Computed values

Formula  Space group  Functional  Phonon-limited electron MFP at 300 K [nm]  Intrinsic (phonon-limited) resistivity ρ at 300 K [μΩ·cm]
CoPd2  Immm  phonons alone in PBEsol, with the spins held in order, at 300 K  73.9  2.44
FeCoP  Pnma  phonons alone in PBEsol, with the spins held in order, at 300 K  12.45  52.56